Simulation summary

compound & space group & case & theory & remark & result \\
\hline
AgGeInSe4 & I-4 & ε = +1.5% along [001], all other strain components zero & AM05 & - & ΔE vs. the undeformed cell 0.724 meV atom⁻¹; axial stress under uniaxial loading (tensile positive) 0.613 GPa \\
C14H16N2O2S & P-1 & - & r2SCAN+rVV10 & - & theoretical minimum direct band gap 3.07 eV \\
Fe2MnSb & Fm-3m & - & r²SCAN & - & volume dependence of the magnetic moment, ∂ln m/∂ln V 1.09; bulk modulus 114 GPa \\
praseodymium oxysulphide & P-3m1 & - & r²SCAN & 4f levels left out & band-gap shift per unit pressure 20.0 meV/GPa; theoretical hydrostatic deformation potential of the gap (dE_g/dlnV) -2.23 eV; theoretical logarithmic volume derivative of the minimum direct bandgap -3.54 eV; bulk modulus 112 GPa \\
BaEu2PtO5 & P-4b2 & - & r²SCAN & without LO-TO splitting & maximum zone-center phonon frequency (no LO-TO splitting) 652 cm⁻¹ \\
SeTe2Zr & P21/m & - & r2SCAN+D4 & - & E_exfol 17.4 meV/Å² \\
BaNiO8Se2 & R-3 & - & r2SCAN+U & - & modulus of elasticity in shear 33.6 GPa; Young's modulus E 83.9 GPa; negative ratio of transverse to axial strain 0.25; volumetric mass density 4.90 g/cm³; bulk modulus 52.6 GPa; universal anisotropy 1.1 \\
AgTa2Te6Y & P-1 & - & r2SCAN+rVV10 & - & atomic volume 27.8 Å³/atom \\
Cs2CuF6Tl & I4/mmm & - & r2SCAN+U & - & Cu 3d PDOS per atom integrated over occupied states 9.1; centre of gravity of the occupied Cu 3d states with respect to the top of the valence band -3.95 eV; F 2p PDOS per atom integrated over occupied states 5.7; centre of gravity of the occupied F 2p states with respect to the top of the valence band -3.78 eV \\
BiO4Zr & P-1 & - & r2SCAN+SOC & The undoped crystal's own electrons and holes change the coefficient by 10 μV/K or more up to 10¹⁸ per cm³ at 900 K, and the second set's often at heavier doping and lower temperature too. Those values hang on the gap, and on giving electrons and holes the same relaxation time. r2SCAN usually makes a gap too narrow. HSE06 gives these bands a gap of 2.26 eV & thermoelectric power of the undoped crystal along its lowest-resistivity direction at 900 K -721 μV/K; S (undoped, second-best conducting axis, 900 K) -689 μV/K; intrinsic Seebeck coefficient along the least conductive principal axis at 900 K -632 μV/K \\
ordered Cs0.5Rb0.5FeCl4 & C2/m & - & r2SCAN+U+rVV10 & - & enthalpy of formation -1.50 eV per atom \\
TiPdGe & P-6m2 & - & LDA & doubtful: it includes the strain energy of another functional's geometry & relative energy vs. the Pnma polymorph 75.80 meV atom⁻¹ \\
silicon(IV) sulfide & Pna21 & - & r2SCAN+D4 & - & theoretical bandgap 3.51 eV \\
S2Se3Sr6Te & C2/m & - & HLE16 & - & reciprocal of the direction-averaged inverse hole effective mass 0.689 m0 \\
Ba2CeO6Tc & Fm-3m & - & r²SCAN & - & maximum integrated spin magnetization within an atomic sphere 1.62 μB \\
Cd2OTe & I-42d & - & r²SCAN & - & modulus of elasticity in shear 14.8 GPa; Young's modulus E 41.3 GPa; negative ratio of transverse to axial strain 0.40; volumetric mass density 6.43 g/cm³; bulk modulus 66.2 GPa; universal anisotropy 1.8 \\